PBEsol predicts that ordered Ba0.5Ca0.5NbO3 in Amm2 has a unit-cell volume of 262.0 Å³ and a number of atoms in the cell of 20.
rVV10 gives InSbS4 in P2/m a unit-cell volume of 140.6 Å³, a number of atoms in the cell of 6 and a volume per atom of 23.43 Å³.
PET-OMat-S (machine-learned potential) predicts that Mg2ZnCd3Se2Te4 in C2 has a unit-cell volume of 770.3 Å³ and a number of formula units Z of 2.
r2SCAN predicts that Zr4Sb3 in I-43d has a unit-cell volume of 645.1 Å³ and a number of formula units Z of 4.